At the r²SCAN level, HfFe2Co2Al8 (C2/m) shows a net moment per formula unit of 0.00 μB. At the mBJ level, CuZnP2O7 (C2/c) (remark: another spin order may be lower) shows a net moment per formula unit of 1.00 μB. According to r²SCAN, LiAgMnF4 (P4122) (remark: another spin order may be lower) has a net moment per formula unit of 4.99 μB. According to vdW-DF-cx, perovskite KNiF3 has a net moment per formula unit of 0.00 μB. According to r²SCAN+U, Co2FePaO6 (R3) has a net moment per formula unit of 5.0 μB. According to PBEsol, Mn2Co3 (R-3m) has a net moment per formula unit of 9.33 μB. According to PBEsol, TaMn2B6 (P6/mmm) (remark: another spin order may be lower) has a net moment per formula unit of 3.27 μB. At the PBE+U level, calcite-type MnCO3 (remark: in its own antiferromagnetic order) shows a net moment per formula unit of 0.00 μB. According to PBEsol, PdCo3 (P-6m2) has a net moment per formula unit of 5.33 μB. At the r²SCAN level, RbLaRu2O7 (P4/mmm) shows a net moment per formula unit of 0.00 μB. At the r²SCAN+rVV10 level, Li2HoYTe4 (P-3m1) (remark: 4f moments left out) shows a net moment per formula unit of 0.00 μB. At the HSE06+D3 level, CdAlSbTe (R3m) shows a net moment per formula unit of 0.00 μB. At the r²SCAN level, Fe2Rh3Be4Si (P4/mmm) shows a net moment per formula unit of 0.00 μB. According to SCAN+rVV10, NbCu7 (Fm-3m) has a net moment per formula unit of 1.90 μB. According to optB86b-vdW, Heusler Co2FeGe has a net moment per formula unit of 5.5 μB. According to PBEsol, PdSbTe (P213) has a net moment per formula unit of 0.00 μB. According to PBEsol+SOC, L12 MnPt3 (Pm-3m) has a net moment per formula unit of 4.17 μB. According to HSEsol, Li2CoSe2 (P-4m2) (remark: not the ground state) has a net moment per formula unit of 3.00 μB. At the r²SCAN level, BaCu2(TeO3)2Cl2 (P21) shows a net moment per formula unit of 0.00 μB. At the r²SCAN level, GdY2Rh2PdTl3 (Amm2) shows a net moment per formula unit of 7.23 μB. At the r²SCAN level, Mg35Se (Cm) shows a net moment per formula unit of 0.00 μB. According to r²SCAN+U, Fe2O2Cl (C2/m) has a net moment per formula unit of 0.00 μB. According to r²SCAN, Pb2SnO4 (P42/mbc) has a net moment per formula unit of 0.00 μB. According to optB88-vdW, Fe2CoNi5 (Cmmm) (remark: another spin order may be lower) has a net moment per formula unit of 10.03 μB. At the r²SCAN level, NaCa2Ga2N2F (Cmcm) shows a net moment per formula unit of 0.00 μB. At the LDA level, V2Se3Te (P-6m2) (remark: other calculations of this phase find no net moment) shows a net moment per formula unit of 1.24 μB. At the SOGGA11 level, FeNi6Ga (P4/mmm) shows a net moment per formula unit of 5.11 μB. According to r²SCAN+rVV10, La2GeI2 (P-4m2) has a net moment per formula unit of 0.00 μB. According to AM05, CaMnS2O8 (C2/m) (remark: other calculations of this phase find no net moment) has a net moment per formula unit of 5.00 μB. According to r²SCAN+rVV10, KMn2Cr3Te8 (C2/m) has a net moment per formula unit of 17.09 μB. At the PBEsol level, TlZrS2 (R-3m) shows a net moment per formula unit of 0.00 μB. According to r²SCAN, VB2 (I41/amd) has a net moment per formula unit of 0.00 μB.